[revPBE] YSc7N8 (P2/m, #10): unit cell volume = 193.8 Å³, number of formula units Z = 1
[GGA-PBEsol] GaAl4P5 (Imm2, #44): unit cell volume = 408.0 Å³, number of formula units Z = 2, volume per atom = 20.40 Å³
[LDA] Ti2HfCN2 (I4/mmm, #139): unit cell volume (12 atoms) = 121.8 Å³
[SOGGA] L12 Au3Ni: unit cell volume = 60.69 Å³, number of atoms in the cell = 4
[rVV10] KAsSeTe (R3m, #160): unit cell volume (hexagonal axes) = 362.3 Å³, number of formula units Z = 3
[r2SCAN+U] TiGeO4 (Pmma, #51): unit cell volume (12 atoms) = 131.6 Å³, volume per atom = 10.97 Å³
[r²SCAN] ordered In0.5Al0.5F2 (Imma, #74): unit cell volume = 341.3 Å³, number of atoms in the cell = 24, volume per atom = 14.22 Å³
[r2SCAN+D3(BJ)] ordered Mg0.25Cd0.5Hg0.25Te (P3m1, #156): unit cell volume (8 atoms) = 274.8 Å³, volume per atom = 34.35 Å³
[r2SCAN+rVV10] ZnScTe (R-3m, #166): unit cell volume (hexagonal axes) = 459.5 Å³, number of formula units Z = 6
[EAM (force field)] AlCu (R-3m, #166): unit cell volume (hexagonal axes, Z = 3) = 77.90 Å³
[r²SCAN] Tl2PbGeBr6 (R3, #146): unit cell volume (hexagonal axes) = 1100 Å³, number of atoms in the cell = 30
[LDA] VSi (Cmmm, #65): unit cell volume (4 atoms) = 49.22 Å³
[r²SCAN] Pt3Ga7 (Im-3m): unit cell volume (40 atoms) = 681.2 Å³
[r2SCAN+rVV10] Ta3N2 (R-3m, #166): unit cell volume (hexagonal axes, 15 atoms) = 183.0 Å³
[r²SCAN] ZrAs2 (zirconium diarsenide) (Pnma, #62): unit cell volume (Z = 4) = 230.6 Å³
[r²SCAN] Zn5S3SeTe (R3m, #160): unit cell volume (hexagonal axes) = 656.5 Å³, number of formula units Z = 3